HoPdAs (space group Pnma) | HSE06 hybrid DFT (remark: 4f levels left out) | calculated energy gap 0.00 eV
ordered CaSn0.5Ge0.5 (space group P2_1/m) | r2SCAN meta-GGA | unscreened free-carrier plasma energy ħω_p 2.93 eV | smallest eigenvalue of the unscreened plasma frequency tensor 2.24 eV | energy of the lowest plasmon mode 12.62 eV | solar absorptivity of the opaque material 60 % | daylight transmittance of a 10 nm film 24 % | spectral extent of optical hyperbolicity 0.05 eV
Rh6ZnAs4 (space group P-6m2) | r2SCAN meta-GGA | rhodium 4d density of states at the Fermi energy per eV per rhodium atom 0.48 | zinc 3d density of states at the Fermi energy per eV per zinc atom 0.005 | arsenic 4s density of states at the Fermi energy per eV per arsenic atom 0.059 | arsenic 4p density of states at the Fermi energy per eV per arsenic atom 0.20
LaYCu2In6 (space group Amm2) | r2SCAN meta-GGA (remark: without LO-TO splitting) | highest optical phonon frequency at Γ 232 1/cm
BeAl2SiN4 (space group Pmn2_1) | diffusion Monte Carlo on cohesion (with LDA's fixed nodes) | E_coh (DMC) 5.842 eV per atom
Ni2CoO2(BO3) (space group Pbam) | r2SCAN+U | CBM effective mass 2.00 m0
LiO8 (space group C2), -1.6% equibiaxial strain in (001) | OFR2 | calculated energy gap 0.00 eV
cubic GaN, gallium-site ruthenium, 1 in every 16 substituted | r2SCAN meta-GGA | total spin magnetic moment of the cell 0.926 μB | maximum spin magnetic moment on a single atom 0.479 μB